Computed values

Task: estimate the r2SCAN+rVV10 with HSE06 band edges result for monolayer ZrSe2 on NbN(100) (remark: this method failed a lab check: a barrier's change between two contacts, against spectra).
Answer: electron barrier 0.22 eV and hole barrier 0.822 eV

Q: What does r2SCAN+U give for CaMn2O4 marokite (600 K)?
A: The median free path (heat carriers) is 7.7 nm, the median speed (heat carriers) is 3.5 km/s and the median lifetime (heat carriers) is 2.0 ps.

Q: What does DFT (PBEsol) give for Mg2Si in Fm-3m (remark: doubtful: the gap is so narrow that the bands may be crossed or inverted)?
A: The calculated band gap is 0.11 eV.
In experiments on it, the band gap is 0.77 eV (antifluorite, 0 K, indirect).

Q: What does r2SCAN+rVV10 give for C14H6Ag2N2O10U in P-1?
A: The electron density of states mass is 36 m_e, the effective density of conduction states at 300 K is 5.5e+21 per cm³, the distance to the next conduction band is 0.00 eV, the hole mass is 22 m_e, the hole density of states mass is 17 m_e and the effective density of valence states at 300 K is 1.8e+21 per cm³.

Task: estimate the r2SCAN meta-GGA result for Co2IrZr2 in Immm, no. 71.
Answer: shear modulus 46.0 GPa, Young's modulus 127 GPa, Poisson ratio 0.38, density 10.4 g/cm³, hydrostatic bulk modulus 180 GPa and universal anisotropy index 0.84

Task: estimate the DFT (PBEsol) result for Co2Ge2Ni in R3m, no. 160 (at p = 8 GPa) (remark: without LO-TO splitting).
Answer: highest zone-center phonon frequency 295 cm⁻¹

Q: What does r2SCAN+rVV10 give for amorphous ZrO2-BaO (molar ratio 75:25) (remark: a learned potential made the glass; this method failed its lab check; its conductivities tend to be low)?
A: The Allen-Feldman thermal conductivity at 300 K is 0.766 W/(m K) and the thermal diffusivity at 300 K is 0.344 mm²/s.

Task: estimate the r2SCAN meta-GGA result for SrSnS3 in Cmcm (remark: without LO-TO splitting).
Answer: highest zone-center phonon frequency 338 cm⁻¹

Task: estimate the r2SCAN shifted to the HSE06 gap result for Ba2CaO3 in P-3m1.
Answer: refractive index at long wavelengths 1.91, electronic permittivity 3.66, refractive index at 589 nm 1.96, birefringence at long wavelengths 0.002, birefringence at 589 nm 0.005 and Abbe number 29

Q: What does HSE06+D3 give for 9R-BaRuO3 in R-3m?
A: The calculated least direct gap is 1.57 eV.

Q: What does r2SCAN meta-GGA give for tetragonal PSn?
A: The states at Fermi level with spin-orbit coupling is 0.24 per eV per atom.

Task: estimate the OFR2 result for T′-CuLa2O4 in I4/mmm, no. 139 (+3% equibiaxial strain in (110), other strain components zero).
Answer: calculated band gap 0.00 eV

Q: What does HSEsol give for BaGaZn3 in I4mm, no. 107?
A: The elastic constant C33 is 69.64 GPa, the elastic constant C44 is 34.89 GPa, the Poisson's ratio (Hill average) is 0.264, the longitudinal speed of sound in a polycrystal is 3.803 km/s, the transverse speed of sound in a polycrystal is 2.155 km/s and the elastic Debye temperature is 256.0 K.

Task: estimate the DFT (PBEsol) result for AgNiTe2 in R-3m, no. 166 (remark: without LO-TO splitting).
Answer: highest zone-center phonon frequency 199 cm⁻¹

Q: What does r2SCAN+U give for Ac2MgMnO6 in Fm-3m?
A: The field gradient Vzz (Mg) is 0.00 ×10²¹ V/m², the field gradient Vzz (Mn) is -0.014 ×10²¹ V/m², the field gradient's asymmetry (Mn) is 0.00, the quadrupole coupling size (Mn) is 0.115 MHz, the highest NQR line (Mn) is 0.035 MHz and the field gradient Vzz (Ac) is 0.062 ×10²¹ V/m².

Task: estimate the r2SCAN meta-GGA result for C3N2OTi6 in C2/m, no. 12.
Answer: electrons per atom (filled shells, Ti 3d) 2.6, band centre from the Fermi level (filled shells, Ti 3d) -3.82 eV, electrons per atom (filled shells, C 2p) 3.4, band centre from the Fermi level (filled shells, C 2p) -3.85 eV, electrons per atom (filled shells, O 2p) 5.0 and band centre from the Fermi level (filled shells, O 2p) -6.63 eV

Task: estimate the r2SCAN meta-GGA result for CuFe2Rh3S8 in R3m, no. 160.
Answer: energy above hull 11 meV/atom, cohesive energy 4.38 eV/atom and density 5.15 g/cm³

Task: estimate the r2SCAN meta-GGA result for Eu2InPd2 in C2/c, no. 15 (remark: metallic, and in good metals electrons carry most of the heat).
Answer: bulk over shear modulus 2.70, longitudinal sound speed 3.28 km/s, transverse sound speed 1.63 km/s, mean sound speed 1.83 km/s, Debye temperature 189 K and minimum lattice thermal conductivity 0.44 W/(m K)

Task: estimate the r2SCAN+D3(BJ) result for a sheet of BiHO6Se2 in Cmc21, no. 36 (1-layer slab).
Answer: cleavage energy 0.15 J/m²

Task: estimate the DFT-LDA result for NbOSc3 in Pm-3m, no. 221.
Answer: lowest optical phonon at the zone centre (negative if imaginary) 138.5 cm⁻¹

Q: What does r2SCAN meta-GGA give for Ge2LaPd4Y in P-6m2, no. 187?
A: The volume is 19.6 Å³ per atom.

Task: estimate the r2SCAN+rVV10 result for Y4SbAsSe2 in P2/m.
Answer: reflectance (450 nm) 30 %, reflectance (550 nm) 24 %, reflectance (633 nm) 20 % and reflectance (650 nm) 19 %

Q: What does r2SCAN+rVV10 give for an I4/mmm In (110)/F-43m GaAs (110) junction (remark: this method failed a lab check: work of separation)?
A: The work of separation is 0.911 J/m².

Q: What does r2SCAN meta-GGA give for GeRu2Sb in Pmc21, no. 26?
A: The bulk modulus is 163 GPa.

Task: estimate the r2SCAN meta-GGA result for Co2CuGe2 in Pmma, no. 51.
Answer: largest atomic moment 0.76 μB, magnetisation 0.16 T, size of the spin polarisation at Fermi level 0.00 % and lead of parallel spins over the best other order 8.1 meV per magnetic atom

Q: What does r2SCAN meta-GGA give for CrRuTaV in F-43m, no. 216?
A: The formation energy is -0.21 eV per atom.

Q: What does r2SCAN+rVV10 give for Ce3K4LiSe8 in R-3m, no. 166?
A: The plasma frequency is 0.10 eV, the rms Fermi velocity is 0.09 ×10⁵ m/s, the resistivity times mean free path is 495 ×10⁻¹⁶ Ω m², the lowest plasma frequency is 0.01 eV, the highest plasma frequency is 0.13 eV and the resistivity times mean free path along best axis is 333 ×10⁻¹⁶ Ω m².

Q: What does r2SCAN+rVV10 with HSE06 band edges give for a gallium atom occupying a germanium lattice site (Ga_Ge) in GeSc2Se4 in Fd-3m, no. 227 (Δμ at the growth limit of lowest defect ΔHf)?
A: The formation energy with Fermi level in mid gap is 0.25 eV.

Task: estimate the DFT-LDA result for V in P6/mmm, no. 191.
Answer: lowest optical phonon at the zone centre (negative if imaginary) -229.9 cm⁻¹

Task: estimate the HSE12 result for antiperovskite InNTi3.
Answer: calculated band gap 0.00 eV

Q: What does r2SCAN meta-GGA give for amorphous La59Al31Hf10 oxide (remark: a learned potential made the glass)?
A: The static dielectric constant is 18.935.

Task: estimate the r2SCAN+rVV10 result for MgRb2Se4Sn in I-42m, no. 121.
Answer: mean Bader basin volume (Rb) 25.6 Å³, mean Bader basin volume (Mg) 7.1 Å³, mean Bader basin volume (Sn) 20.5 Å³ and mean Bader basin volume (Se) 39.2 Å³